| compound | symmetry | case | functional | valence band maximum below the vacuum level [eV] |
|---|---|---|---|---|
| O8P2W | C2/m | (2 0 1) facet, top layer O, then 2 O, P (out of OP), half a plane of W, O (out of OP), 2 O and O, from the bulk band edges | HSE06 hybrid DFT | 8.6 |